Simulation summary

| crystal | symmetry | theory | result |
|---|---|---|---|
| CaRhIn | Pnma, orthorhombic | r2SCAN | unit cell volume (Z = 4) 261.7 Å³ |
| WTeMoO₉ | Amm2, orthorhombic | MACE-MPA-0 (machine-learned potential) | unit cell volume (Z = 2) 340.0 Å³; volume per atom 14.17 Å³ |
| Co3(SeO3)3·H2O | P-1 | r2SCAN+U | unit cell volume (Z = 2) 460.8 Å³ |
| ZrHf₃N₄ | Cmmm, orthorhombic | PET-OMat-S (machine-learned potential) | unit cell volume 188.4 Å³; number of formula units Z 2 |
| Cs2Mg2PBi | P4mm | r2SCAN | unit cell volume (Z = 1) 201.4 Å³; volume per atom 33.57 Å³ |
| Rb₃NiH₆ | Fm3̄m, cubic | HSE06 | unit cell volume (Z = 4) 659.4 Å³; volume per atom 16.48 Å³ |
| ThNI (thorium nitride iodide) | P4/nmm, tetragonal | rev-vdW-DF2 | unit cell volume (Z = 2) 155.5 Å³ |
| AlSI | Pmn2₁, orthorhombic | HSE06+D3(BJ) | unit cell volume 168.5 Å³; number of atoms in the cell 6 |
| Hf₂NBr₂ | P3̄m1, trigonal | r2SCAN+rVV10 | unit cell volume 94.95 Å³; number of atoms in the cell 5 |
| HfZr₄C₄ | I4/m, tetragonal | r2SCAN | unit cell volume (18 atoms) 260.3 Å³ |
| Li2CeN2 | P-3m1 | r2SCAN | unit cell volume (5 atoms) 60.20 Å³ |
| CsTaOBr₄ | C2, monoclinic | PBEsol | unit cell volume 418.2 Å³; number of formula units Z 2 |
| Sb₂Se₂Te | R3m, rhombohedral | PET-OMat-S+D3(BJ) (machine-learned potential) | unit cell volume (hexagonal axes, Z = 3) 420.7 Å³ |
| Pd₂MnPt₃Ni₂ | Cmmm, orthorhombic | PBEsol | unit cell volume (Z = 2) 216.9 Å³ |
| Li₄TiNi₃O₈ | C2/m, monoclinic | PBE+U | unit cell volume (32 atoms) 286.4 Å³ |
| Ta₂MoSi | P4₂/mmc, tetragonal | PET-OMAD-S (machine-learned potential) | unit cell volume (Z = 2) 124.7 Å³ |
| Cs₂PtSe₁₆ | P4̄b2, tetragonal | r2SCAN+rVV10 | unit cell volume 1127 Å³; number of atoms in the cell 38 |
| ordered PbSe₀.₅Te₀.₅ | P3m1, trigonal | vdW-DF-C09 | unit cell volume (4 atoms) 155.9 Å³ |
| ordered InSbSe₀.₂₅S₀.₇₅ | Cm, monoclinic | HSE06+D3 | unit cell volume 769.7 Å³; number of atoms in the cell 24 |
| IrCu | P4/mmm, tetragonal | r2SCAN+rVV10 | unit cell volume (2 atoms) 26.01 Å³ |
| TcP | P6̄m2, hexagonal | r2SCAN | unit cell volume (2 atoms) 27.94 Å³ |
| RbMgAgTe₂ | I4̄m2, tetragonal | SCAN | unit cell volume 317.2 Å³; number of formula units Z 2 |
| CdHg₃Sn₄Se₄ | P3m1, trigonal | PBEsol | unit cell volume 309.6 Å³; number of formula units Z 1 |
| MgZn₃Sn₂O₈ | R3̄m, rhombohedral | rigid-ion Morse (force field) | unit cell volume (hexagonal axes) 475.8 Å³; number of formula units Z 3; volume per atom 11.33 Å³ |
| PdNiCuSn | Pmmm, orthorhombic | HSE06 | unit cell volume 57.03 Å³; number of formula units Z 1 |
| CaAgRuF₆ | P4₂nm, tetragonal | r2SCAN | unit cell volume (18 atoms) 271.3 Å³; volume per atom 15.07 Å³ |
| body-centered cubic strontium | - | PBEsol | unit cell volume (2 atoms) 101.8 Å³; volume per atom 50.91 Å³ |
| NaMnPO5 | P-1 | MACE-MPA-0 (machine-learned potential) | unit cell volume 176.2 Å³; number of formula units Z 2; volume per atom 11.01 Å³ |
| LuScIn₂N₄ | R3̄m, rhombohedral | r2SCAN | unit cell volume (hexagonal axes) 301.7 Å³; number of formula units Z 3 |
| L12 Mg₃In | Pm3̄m, cubic | PBEsol | unit cell volume (4 atoms) 88.24 Å³ |
| Co₃Zn | P6̄m2, hexagonal | r2SCAN | unit cell volume 45.36 Å³; number of formula units Z 1 |
| AlB2-type VB2 | P6/mmm | vdW-DF2 | unit cell volume (Z = 1) 24.39 Å³; volume per atom 8.130 Å³ |